DFT results

| Compound | Space group | Method | Remark | Total magnetic moment per formula unit [μB] |
|---|---|---|---|---|
| LiInSi2Se6 | Cc | r2SCAN+rVV10 | - | 0.00 |
| SrGa2O4 | P21/m | r²SCAN | - | 0.00 |
| BaAl2O(BO3)2 | R32 | HSE | - | 0.00 |
| CsNaMnO3 | Cmcm | PBE+U | - | 0.00 |
| AlSiTe3 | R-3 | HSE06+D3 | - | 0.00 |
| CaMg2Bi2 | P-3m1 | r²SCAN | - | 0.00 |
| LaYO2Te | P4/nmm | r2SCAN+rVV10 | - | 0.00 |
| MnAt2 | C2/m | optB86b-vdW | - | 0.00 |
| SnSi2N4 | Fd-3m | r²SCAN | - | 0.00 |
| K2RuTaO6 | Fm-3m | r²SCAN | - | 0.00 |
| CoNi3Se4 | P-43m | GGA-PBEsol | - | 1.39 |
| TaNbCo10 | C2/m | rVV10 | another spin order may be lower | 9.76 |
| GeSi11C12 | Pm | HSE06+D3 | - | 0.00 |
| SrMg(CO3)2 | R-3 | r²SCAN | - | 0.00 |
| LaRhP | I41md | r²SCAN | - | 0.00 |
| Ca3Bi2Ge3O12 | P21/m | HSE | - | 0.00 |